Simulation summary

We ran r2SCAN+SOC on C12H26N6O8 (P-1, triclinic) and found that its spin splitting of the valence band is 0.00 meV, its spin-splitting parameter α of the valence band is 0.00 eV Å, its magnitude of the conduction-band spin splitting is 0.00 meV and its spin-splitting coefficient αCB is 0.00 eV Å.